Computed values

## RuRhZnGe (F-43m)
r2SCAN results
formation energy: -0.4 eV per atom

## YAgHfS4 (Imma)
r2SCAN results
bulk over shear modulus: 2.65
longitudinal sound speed: 4.47 km/s
transverse sound speed: 2.24 km/s
mean sound speed: 2.51 km/s
Debye temperature: 261 K
minimum lattice thermal conductivity: 0.61 W/(m K)

## L12 Ni3Si(100)/cubic MgS(100) interface
r2SCAN+rVV10 with HSE06 band edges results
remark: this method failed a lab check: a barrier's change between two metals on one substrate
electron barrier: 0.819 eV
hole barrier: 3.02 eV

## zinc-blende GaN (F-43m), +3% biaxial strain in the (110) plane, other dimensions held
RS-DDH results
calculated smallest direct gap: 2.415 eV
measured: unstrained GaN (β, F-43m): band gap = 3.23 eV (300 K, direct)

## (100)-oriented AgTlI2 surface (I4/mcm), film 8.2 angstroms in thickness
sX-LDA results
calculated smallest direct gap: 2.291 eV

## SrYPd2 (P4/mmm), V(Sr)^×
r2SCAN+rVV10 results
change of the net moment by a vacancy: 0.00 μB

## Ti2GaN (R-3m)
PBEsol results
elastic Debye temperature: 594.0 K

## ordered YW0.5Mo0.5B4 (Pmc2_1), temperature: 300
Boltzmann equation in r2SCAN results
mean lattice thermal conductivity in r2SCAN at 300 K: 38.6 W/(m K)
lattice thermal conductivity in its worst direction at 300 K by the Boltzmann equation in r2SCAN: 34.23 W/(m K)
ratio of the best direction's lattice thermal conductivity to the worst's at 300 K by the Boltzmann equation in r2SCAN: 1.33
mean width of the phonons, as a share of their frequency, at 300 K by the Boltzmann equation in r2SCAN: 0.37 %
share of the lattice thermal conductivity that is tunnelling between modes at 300 K by the Boltzmann equation in r2SCAN: 0.61 %

## CuSn2GaO4 (C2/m), +3% uniaxial deformation along [001]
HSE12s results
lowest optical phonon at the zone centre (negative if imaginary): 77.97 cm⁻¹

## Ca5Al2Ge2N8 (Pbcn)
r2SCAN results
shear modulus: 76.2 GPa
Young's modulus: 191 GPa
Poisson ratio: 0.25
density: 3.72 g/cm³
hydrostatic bulk modulus: 128 GPa
universal anisotropy index: 0.08

## Pt(111) on BaSO4(100) (baryte structure)
r2SCAN+rVV10 results
remark: this method failed a lab check: a work of adhesion's change between two substrates
work of separation: 0.54 J/m²
work of adhesion (at most twice the metal's surface energy): 0.54 J/m²
contact angle: 138 degrees

## Rb4OBrI (I4mm)
HSE06 results
calculated band gap: 1.9 eV

## Zn6STe5 (C222)
Stillinger-Weber (force field) results
lowest optical phonon at the zone centre (negative if imaginary): 72.42 cm⁻¹

## Sc3NbO (Pm-3m), neutral Nb-on-Sc antisite, 40-atom cell, from the pure elements
r2SCAN results
formation energy: 0.2 eV

## Heusler Co2MnSn(100) on top of cubic TiC(100)
r2SCAN+rVV10 results
work of separation: 4.69 J/m²
shortest distance across: 1.84 Å
contact potential: -0.340 eV

## RbNbO3 (P4mm)
r2SCAN results
electrons per atom (filled shells, Rb 4p): 5.9
band centre from the valence band top (filled shells, Rb 4p): -9.41 eV
electrons per atom (filled shells, Nb 4d): 2.6
band centre from the valence band top (filled shells, Nb 4d): -4.03 eV
electrons per atom (filled shells, O 2p): 4.9
band centre from the valence band top (filled shells, O 2p): -2.75 eV

## AgNi6Au (P4/mmm)
PBEsol results
volume: 12 Å³ per atom

## Hf2TiRh3 (P-3m1)
r2SCAN results
width of hyperbolic range: 0.00 eV
mean interband ε2 from 800 to 2500 nm: 20

## PrCrGe3 (P63/mmc)
r2SCAN results
unscreened plasma energy of free electrons: 2.17 eV
least unscreened plasma energy over polarisations: 1.41 eV
lowest plasmon: 15.84 eV
sunlight absorbed by an opaque piece: 45 %
daylight through a 10 nm film: 15 %
width of hyperbolic range: 0.00 eV

## Cr2B (I4/mcm), Te(B), substituted fraction x = 1/8
SG4 results
density of states within about 0.4 eV of the Fermi level: 0.934 states/eV per atom

## litidionite (KNaCuSi4O10)
r2SCAN results
energy above hull: 1 meV/atom
cohesive energy: 5.72 eV/atom
density: 2.90 g/cm³
measured: density = 2.85 g/cm³ (litidionite, calculated from X-ray cell)

## Zn3STe2 (Imm2)
r2SCAN results
lattice constant a: 4.162 Å
lattice constant b: 12.48 Å
lattice constant c: 5.845 Å
density: 5.288 g/cm³
mean distance to the nearest neighbour: 2.446 Å

## Cs3Sr2CaBr9 (P-3m1)
HSE06 results
calculated band gap: 5.5 eV

## tetragonal MnGa(110) on top of cubic AlP(110), fit 2
r2SCAN+rVV10 results
shortest distance across: 2.34 Å
interface dipole: -0.180 eV

## Ba4GeP4 (P-43n)
r2SCAN+rVV10 and r2SCAN results
mean longitudinal polar phonon: 28 meV

## TiNbZnSn (Pmmm)
r2SCAN results
unscreened plasma energy of free electrons: 4.65 eV
least unscreened plasma energy over polarisations: 4.49 eV
lowest plasmon: 16.44 eV
sunlight absorbed by an opaque piece: 44 %
daylight through a 10 nm film: 27 %
width of hyperbolic range: 0.00 eV

## BaZn2O3 (Immm)
PBEsol results
mean electron effective mass: 0.29 electron masses

## Mg6AuSn (P4/mmm)
r2SCAN results
bulk modulus: 55 GPa

## V3Ni2Rh3 (Pmmm)
r2SCAN results
plasma frequency: 3.63 eV
rms Fermi velocity: 3.01 ×10⁵ m/s
resistivity times mean free path: 12.4 ×10⁻¹⁶ Ω m²
lowest plasma frequency: 2.70 eV
highest plasma frequency: 4.25 eV
resistivity times mean free path along best axis: 9.19 ×10⁻¹⁶ Ω m²

## Ba2Ru2Ge2C (C2/m)
r2SCAN results
plasma frequency: 3.13 eV
rms Fermi velocity: 5.16 ×10⁵ m/s
resistivity times mean free path: 26.6 ×10⁻¹⁶ Ω m²
lowest plasma frequency: 2.01 eV
highest plasma frequency: 4.04 eV
resistivity times mean free path along best axis: 16.9 ×10⁻¹⁶ Ω m²

## NbNi2Pt6 (C2/m)
r2SCAN results
elastic constant (C11): 351 GPa
elastic constant (C12): 202 GPa
elastic constant (C13): 187 GPa
elastic constant (C22): 318 GPa
elastic constant (C23): 209 GPa
elastic constant (C33): 334 GPa

## Ga4GeSe7 (Pc)
r2SCAN+SOC results
valence spin splitting: 10 meV
valence spin splitting coefficient α: 0.26 eV Å
conduction spin splitting: 0.00 meV
conduction spin splitting coefficient α: 0.13 eV Å